Simulation summary

Within PBEsol+DMFT, Mn2CoPt2Fe3 (Amm2) is found to have a maximum long-time d-shell magnetic moment in the paramagnetic phase of 3.692 μ_B and a max. d-shell μ_inst of 3.828 μ_B.
Within PBEsol+DMFT, cubic ZrNbRu2 (Fm-3m) is found to have a maximum long-time d-shell magnetic moment in the paramagnetic phase of 0.158 μ_B, a max. d-shell μ_inst of 1.731 μ_B and a mass enhancement m*/m of 1.176.
MnFeS2 (P-4m2) was studied in PBEsol+DMFT, where its maximum long-time d-shell magnetic moment in the paramagnetic phase equals 2.680 μ_B and its max. d-shell μ_inst equals 3.156 μ_B.